Calculated properties

MoAl₃ in #12 was studied in r2SCAN with spin–orbit coupling (remark: The undoped crystal's own electrons and holes change the coefficient by 10 μV/K or more up to 10²⁰ per cm³ at 300 K, up to 10²¹ at 600 K and up to 10²¹ at 900 K, and the second set's often at heavier doping and lower temperature too. Those values, of which some even have their sign reversed, hang on the overlap, and on giving electrons and holes the same relaxation time. HSE06 gives these bands a gap of 0.09 eV), where its intrinsic Seebeck coefficient at 300 K equals -17 μV K⁻¹, its intrinsic Seebeck coefficient at 600 K equals -47 μV K⁻¹ and its intrinsic Seebeck coefficient at 900 K equals -81 μV K⁻¹. Within HSE06 with spin–orbit coupling, orthorhombic inverse perovskite Ca₃GeO in #62 is found to have a thermoelectric power of the undoped crystal parallel to the c axis at 900 K of 22 μV K⁻¹. Within HSE06 with spin–orbit coupling, CdAlSbS in #160 is found to have a Seebeck coefficient along a at zero doping and T = 600 K of 49 μV K⁻¹, a Seebeck coefficient along a at zero doping and T = 900 K of 14 μV K⁻¹, a thermoelectric power of the undoped crystal parallel to the c axis at 600 K of -774 μV K⁻¹ and a thermoelectric power of the undoped crystal parallel to the c axis at 900 K of -568 μV K⁻¹. MgZn₂As₂ in #164 was studied in r2SCAN with spin–orbit coupling (remark: The undoped crystal's own electrons and holes change the coefficient by 10 μV/K or more up to 10¹⁹ per cm³ at 600 K and up to 10²⁰ at 900 K, and the second set's often at heavier doping and lower temperature too. Those values, of which some even have their sign reversed, hang on the gap, and on giving electrons and holes the same relaxation time. r2SCAN usually makes a gap too narrow. HSE06 gives these bands a gap of 0.58 eV), where its intrinsic Seebeck coefficient at 300 K equals -485 μV K⁻¹, its intrinsic Seebeck coefficient at 600 K equals -297 μV K⁻¹ and its intrinsic Seebeck coefficient at 900 K equals -225 μV K⁻¹. Within r2SCAN with spin–orbit coupling, Li4Ba3Sn8 in C2/m (remark: The undoped crystal's own electrons and holes change the coefficient by 10 μV/K or more up to 10²⁰ per cm³ at 300 K, up to 10²¹ at 600 K and up to 10²¹ at 900 K, and the second set's often at heavier doping and lower temperature too. Those values, of which some even have their sign reversed, hang on the overlap, and on giving electrons and holes the same relaxation time. r2SCAN can close a real gap. HSE06 gives these bands no gap) is found to have a Seebeck coefficient along the most conductive principal axis at 300 K without doping of -54 μV K⁻¹, a Seebeck coefficient along the most conductive principal axis at 600 K without doping of -70 μV K⁻¹, a Seebeck coefficient along the most conductive principal axis at 900 K without doping of -70 μV K⁻¹, a 300 K undoped thermopower along the axis of second-highest σ of -14 μV K⁻¹, a 600 K undoped thermopower along the axis of second-highest σ of -15 μV K⁻¹ and a 900 K undoped thermopower along the axis of second-highest σ of -6 μV K⁻¹. Within r2SCAN with spin–orbit coupling, PdSb₂S₄ in #14 (remark: The undoped crystal's own electrons and holes change the coefficient by 10 μV/K or more up to 10¹⁹ per cm³ at 900 K, and the second set's often at heavier doping and lower temperature too. Those values hang on the gap, and on giving electrons and holes the same relaxation time. r2SCAN usually makes a gap too narrow. HSE06 gives these bands a gap of 1.40 eV) is found to have an intrinsic Seebeck coefficient at 600 K of 140 μV K⁻¹ and an intrinsic Seebeck coefficient at 900 K of 94 μV K⁻¹. In7AlP8 in F-43m was studied in HSE06 with spin–orbit coupling, where its intrinsic Seebeck coefficient at 900 K equals -546 μV K⁻¹. NaBa₄CuO₄(CO₃)₂ in #121 was studied in r2SCAN with spin–orbit coupling, where its Seebeck coefficient along a at zero doping and T = 900 K equals -277 μV K⁻¹ and its thermoelectric power of the undoped crystal parallel to the c axis at 900 K equals 1265 μV K⁻¹. Within r2SCAN with spin–orbit coupling, orthorhombic PdSe₂ (remark: The undoped crystal's own electrons and holes change the coefficient by 10 μV/K or more up to 10²⁰ per cm³ at 300 K, up to 10²⁰ at 600 K and up to 10²⁰ at 900 K, and the second set's often at heavier doping and lower temperature too. Those values, of which some even have their sign reversed, hang on the overlap, and on giving electrons and holes the same relaxation time. r2SCAN can close a real gap. HSE06 gives these bands a gap of 0.57 eV) is found to have an intrinsic Seebeck coefficient at 300 K of -42 μV K⁻¹, an intrinsic Seebeck coefficient at 600 K of -37 μV K⁻¹ and an intrinsic Seebeck coefficient at 900 K of -26 μV K⁻¹. Ca3ZnON2 in P4/mmm was studied in r2SCAN with spin–orbit coupling (remark: The undoped crystal's own electrons and holes change the coefficient by 10 μV/K or more up to 10¹⁹ per cm³ at 900 K, and the second set's often at heavier doping and lower temperature too. Those values hang on the gap, and on giving electrons and holes the same relaxation time. r2SCAN usually makes a gap too narrow. HSE06 gives these bands a gap of 1.47 eV), where its intrinsic Seebeck coefficient at 600 K equals 20 μV K⁻¹. Within r2SCAN with spin–orbit coupling, hexagonal BaZrSe3 in P63/mmc (remark: The undoped crystal's own electrons and holes change the coefficient by 10 μV/K or more up to 10¹⁹ per cm³ at 300 K, up to 10²⁰ at 600 K and up to 10²⁰ at 900 K, and the second set's often at heavier doping and lower temperature too. Those values hang on the gap, and on giving electrons and holes the same relaxation time. r2SCAN can close a real gap. HSE06 gives these bands a gap of 0.02 eV) is found to have an intrinsic Seebeck coefficient at 300 K of 26 μV K⁻¹, an intrinsic Seebeck coefficient at 600 K of 4 μV K⁻¹ and an intrinsic Seebeck coefficient at 900 K of 4 μV K⁻¹. SrGa2Te4 in Cccm was studied in HSE06 with spin–orbit coupling, where its Seebeck coefficient along a at zero doping and T = 600 K equals -61 μV K⁻¹, its Seebeck coefficient along a at zero doping and T = 900 K equals -106 μV K⁻¹, its thermoelectric power of the undoped crystal parallel to the b axis at 600 K equals -446 μV K⁻¹, its thermoelectric power of the undoped crystal parallel to the b axis at 900 K equals -308 μV K⁻¹, its thermoelectric power of the undoped crystal parallel to the c axis at 600 K equals -563 μV K⁻¹ and its thermoelectric power of the undoped crystal parallel to the c axis at 900 K equals -387 μV K⁻¹. NiSi₃P₄ in #121 was studied in HSE06 with spin–orbit coupling, where its intrinsic Seebeck coefficient at 600 K equals 51 μV K⁻¹ and its intrinsic Seebeck coefficient at 900 K equals 16 μV K⁻¹. Within r2SCAN with spin–orbit coupling, BiMgO3 in Pnma (remark: The undoped crystal's own electrons and holes change the coefficient by 10 μV/K or more up to 10²¹ per cm³ at 300 K, up to 10²¹ at 600 K and up to 10²¹ at 900 K, and the second set's often at heavier doping and lower temperature too. Those values hang on the overlap, and on giving electrons and holes the same relaxation time. r2SCAN can close a real gap. HSE06 gives these bands no gap) is found to have a Seebeck coefficient along a at zero doping and T = 300 K of 12 μV K⁻¹, a Seebeck coefficient along a at zero doping and T = 600 K of 11 μV K⁻¹, a Seebeck coefficient along a at zero doping and T = 900 K of 10 μV K⁻¹, a thermoelectric power of the undoped crystal parallel to the b axis at 300 K of 4 μV K⁻¹, a thermoelectric power of the undoped crystal parallel to the b axis at 600 K of 7 μV K⁻¹ and a thermoelectric power of the undoped crystal parallel to the b axis at 900 K of 14 μV K⁻¹. Si2BAs in I-42d was studied in r2SCAN with spin–orbit coupling (remark: The undoped crystal's own electrons and holes change the coefficient by 10 μV/K or more up to 10¹⁸ per cm³ at 300 K, up to 10¹⁹ at 600 K and up to 10²⁰ at 900 K, and the second set's often at heavier doping and lower temperature too. Those values hang on the gap, and on giving electrons and holes the same relaxation time. r2SCAN usually makes a gap too narrow. HSE06 gives these bands a gap of 0.58 eV), where its Seebeck coefficient along a at zero doping and T = 300 K equals -176 μV K⁻¹, its Seebeck coefficient along a at zero doping and T = 600 K equals -96 μV K⁻¹, its Seebeck coefficient along a at zero doping and T = 900 K equals -60 μV K⁻¹, its thermoelectric power of the undoped crystal parallel to the c axis at 300 K equals 485 μV K⁻¹, its thermoelectric power of the undoped crystal parallel to the c axis at 600 K equals 343 μV K⁻¹ and its thermoelectric power of the undoped crystal parallel to the c axis at 900 K equals 298 μV K⁻¹. Within r2SCAN with spin–orbit coupling, BiCuO3 in Pnma (remark: The undoped crystal's own electrons and holes change the coefficient by 10 μV/K or more up to 10¹⁸ per cm³ at 600 K and up to 10²⁰ at 900 K, and the second set's often at heavier doping and lower temperature too. Those values, of which some even have their sign reversed, hang on the gap, and on giving electrons and holes the same relaxation time. r2SCAN usually makes a gap too narrow) is found to have an intrinsic Seebeck coefficient at 600 K of -143 μV K⁻¹ and an intrinsic Seebeck coefficient at 900 K of -70 μV K⁻¹.